compound, symmetry, functional, contrast of the reflectance between polarisations at 633 nm [points], mean ε2 of the transitions between bands from 800 to 2500 nm, mean absorption of a small sphere in water from 700 to 1350 nm [μm² per μm³], mean absorption of a small sphere in water from 400 to 700 nm [μm² per μm³]
Tm₃S₄, "Cmmm, orthorhombic", r²SCAN+rVV10, 12, 0.1, 30.3, 2.8